First-principles data

Crystal; Symmetry; Case; Theory; Lowest ω_opt(Γ) (< 0 if imaginary) [1/cm]
Na3PuO4; Fmmm; +1.2% biaxial strain in the (001) plane; DFT-PBEsol; 30.64